Calculated properties

pyrite-type iron diselenide / r2SCAN / c_V(298 K) 0.317 J/(g K)
La3RuAg2 in P2/m, 99Ru Mössbauer spectrum / r2SCAN / δ_IS (Ru, rel. to Ru metal) 0.08 mm/s / Ru quadrupole coupling constant -0.23 mm/s / zz component of the Ru electric-field-gradient tensor in its principal axis system -2.96 ×10²¹ V/m² / (V_xx − V_yy)/V_zz at the Ru site 0.44
Li4Gd3Pb4 in Immm / r2SCAN / ΔE_f -0.6 eV atom⁻¹
trigonal HfZrPtS6 in P3m1, #156 / HSE06+D3(BJ) / theoretical lowest direct bandgap 1.992 eV
tetragonal CaAu2O4 in I41/a, #88 / GW (G₀W₀@r2SCAN) / theoretical band gap E_g 3.4 eV
Ag2TeCl6 in P-31m / HSE06 / theoretical band gap E_g 2.3 eV
monoclinic AgBSe2 in C2/c, #15 / r2SCAN+rVV10 (remark: has imaginary modes; without LO-TO splitting) / highest-frequency Γ mode without LO–TO splitting 706 cm⁻¹
orthorhombic Y2InSi2 in Pbam, #55 / r2SCAN / resistivity–mean free path product along the worst axis 35.9 ×10⁻¹⁶ Ω m²
zinc-blende cadmium telluride, V_Cd–I_Te center / r2SCAN / E_b for I_Te^+ + V_Cd^2- ⇌ (I_Te–V_Cd)^- (energy released on pairing) 0.92 eV
Na2PdF4 in P21/c, electrons / HSE06 with spin–orbit coupling (remark: The electrons are so heavy that they may hop rather than move in bands, which the calculation assumes) / thermoelectric power (TEP) at 600 K with doping of 1e+18 per cubic centimetre -866 uV/K / thermoelectric power (TEP) at 600 K with doping of 1e+19 per cubic centimetre -667 uV/K / thermoelectric power (TEP) at 600 K with doping of 1e+20 per cubic centimetre -468 uV/K / thermoelectric power (TEP) at 600 K with doping of 1e+21 per cubic centimetre -267 uV/K
monoclinic Nb3V3O8 in Cm, #8 / r2SCAN+U / mean atomic volume 11 Å3/atom
rhombohedral LiSn2As2 in R-3m, #166 / r2SCANh / ΔE_f -0.3 eV atom⁻¹
β-diniobium nitride / OFR2 / density 8.27 g/cm³ / electronic DOS g(E_F) 0.39 per eV per atom; vs lab value: Nb2N (hexagonal close-packed, P63/mmc): density = 8.08 g/cm³ (pycnometry)
CsCl-type NdCd(110) grown on orthorhombic Sr2PdO3(001) / r2SCAN+rVV10 (remark: this method failed a lab check: work of separation) / ideal work of separation (W_sep) 1.42 J m-2
BiInSe3 in R3m / SCAN+rVV10 / mean atomic volume 27 Å3/atom
tetragonal Na2LiTaS4 in P-42m, #111 / LDA / softest optical mode frequency at q = 0 (negative if unstable) 33.44 cm⁻¹